{"formula": "Ni2MnNb", "sg": "P4/mmm", "xc": "DFT-r2SCAN", "energy above hull [meV/atom]": 101, "cohesive energy [eV/atom]": 4.90, "states at Fermi level [per eV per atom]": 0.42, "unenhanced Sommerfeld coefficient [mJ/(mol K²)]": 3.92, "density [g/cm³]": 8.71}